| crystal | space group | method | remark | result |
|---|---|---|---|---|
| Mg2CdZnO4 | P4mm | SevenNet-l3i5 (machine-learned potential) | - | volume of the unit cell 88.41 Å³; number of formula units Z 1 |
| TaMoB2 | Amm2 | DFT-PBEsol | - | unit cell volume (8 atoms) 84.96 Å³ |
| Ta7Rh6 | R-3m | PET-MAD-S 1.6 (machine-learned potential) | - | unit cell volume (hexagonal axes) 626.4 Å³; number of atoms in the cell 39 |
| MgGaPSe | R3m | r2SCAN+rVV10 | - | volume of the unit cell (hexagonal axes, Z = 3) 275.2 Å³ |
| LiGd2Ru | Fm-3m | DFT (r2SCAN) | - | unit cell volume 343.0 Å³; number of atoms in the cell 16 |
| La6GePb2 | Amm2 | SevenNet-l3i5 (machine-learned potential) | doubtful | unit-cell volume (18 atoms) 598.0 Å³ |
| Ba4Au3Ge20 | Pm-3n | vdW-DF-cx | - | unit-cell volume (Z = 2) 1265 Å³; volume per atom 23.42 Å³ |
| TiMoTe4 | Pmn21 | r2SCAN+D4 | - | unit-cell volume 331.1 Å³; number of atoms in the cell 12; volume per atom 27.59 Å³ |
| BaPd2Si2 | P4/nmm | MACE-MPA-0 (machine-learned potential) | - | cell volume V (Z = 2) 213.5 Å³ |
| Nb6CN2 | P312 | hybrid DFT (HSE06) | - | unit-cell volume 120.5 Å³; number of atoms in the cell 9 |
| AlInO3 | R3c | DFT (LDA) | - | cell volume (hexagonal axes) 298.9 Å³; number of formula units Z 6 |
| Co | Fm-3m | PBE+rVV10L | - | unit cell volume 42.92 Å³; number of atoms in the cell 4; volume per atom 10.73 Å³ |
| MnFe2Cl8 | C2/m | r2SCAN+U+rVV10 | - | cell volume (22 atoms) 564.7 Å³; volume per atom 25.67 Å³ |
| CuScOSe | P2221 | DFT (r2SCAN) | - | volume of the conventional unit cell (Z = 4) 300.0 Å³; volume per atom 18.75 Å³ |
| Pd2Bi | Cmc21 | hybrid DFT (HSE06) | - | unit cell volume (24 atoms) 450.6 Å³; volume per atom 18.78 Å³ |
| In2Ga3BAs6 | Pmm2 | PET-MAD-S 1.6 (machine-learned potential) | - | unit cell volume (12 atoms) 274.0 Å³ |
| Pr11Ni4In9 | Cmmm | r2SCAN+rVV10 | - | unit cell volume (48 atoms) 1242 Å³; volume per atom 25.88 Å³ |
| Sr2Bi2O2Se3 | C2/m | PET-OMAD-S (machine-learned potential) | - | conventional cell volume 430.5 Å³; number of formula units Z 2 |
| Sn4S2Se5Te | P3m1 | r2SCAN+D3(BJ) | - | conventional cell volume (12 atoms) 314.0 Å³ |
| ZrNb3C2N2 | P4/mmm | r2SCAN+SOC | - | volume of the conventional unit cell 90.88 Å³; number of atoms in the cell 8; volume per atom 11.36 Å³ |
| Sc5CS4 | I4/m | DFT (r2SCAN) | - | unit cell volume 336.6 Å³; number of atoms in the cell 20 |
| Cu8Be15PdGa8Te32 | P-4 | HSEsol | - | unit-cell volume 1567 Å³; number of atoms in the cell 64 |
| ZnGeC | P21/c | DFT (r2SCAN) | - | conventional cell volume 777.6 Å³; number of formula units Z 16 |
| TaNbCN | P-6m2 | SevenNet-0 (machine-learned potential) | - | volume of the unit cell (8 atoms) 91.39 Å³; volume per atom 11.42 Å³ |
| NbPtPd4 | Cmmm | DFT (r2SCAN) | - | unit cell volume 183.5 Å³; number of formula units Z 2 |
| Y3Zn2Ga | P-3m1 | DFT (r2SCAN) | - | unit-cell volume 136.2 Å³; number of atoms in the cell 6; volume per atom 22.69 Å³ |
| TlSO3Cl | P21/m | rev-vdW-DF2 | - | unit-cell volume 229.7 Å³; number of formula units Z 2 |
| TaMoC2 | P-6m2 | DFT-PBEsol | - | conventional cell volume 49.27 Å³; number of formula units Z 1 |
| NaAgFBr | R3m | DFT-PBEsol | - | unit cell volume (hexagonal axes, 12 atoms) 226.9 Å³ |
| Hf3ZrPd12 | P4/mmm | DFT (r2SCAN) | - | cell volume 253.3 Å³; number of formula units Z 1 |
| ordered Mo0.5W0.5Si2 | P4/nmm | PET-MAD-S 1.6 (machine-learned potential) | - | unit cell volume 159.7 Å³; number of atoms in the cell 12; volume per atom 13.30 Å³ |
| NaCl-type lutetium monosulfide | - | r2SCAN+rVV10 | - | volume of the unit cell 152.4 Å³; number of formula units Z 4 |